Simulation summary

HSE06 run on Ca4NiO6 in R-3c, interstitial H finished: (+/0) donor level above the valence band = 1.24 eV, donor ionization energy (+/0) = 1.80 eV
RPBE run on orthorhombic Ti4MgN5(010) surface in #71 (remark: on (010), next to Mg, N and Ti) finished: dissociative adsorption barrier of gas-phase N2 (RPBE) = 4.18 eV, N2 dissociation TS energy (RPBE) = 4.182 eV
r2SCAN with HSE06 band edges run on NbSi2 on AlP(001) (remark: this method failed a lab check: a barrier's change between two contacts on one III–V crystal; this method failed a lab check: a barrier's change between two nitrides or other such compounds on Si or Ge) finished: electron Schottky barrier = 0.715 eV, hole Schottky barrier = 1.54 eV
r2SCAN run on rhombohedral In4LaCa2Sr in #166 finished: mean atoms-in-molecules (AIM) charge on Sr = 1.25 e, mean atoms-in-molecules (AIM) charge on Ca = 1.32 e, mean atoms-in-molecules (AIM) charge on La = 1.22 e, mean atoms-in-molecules (AIM) charge on In = -1.28 e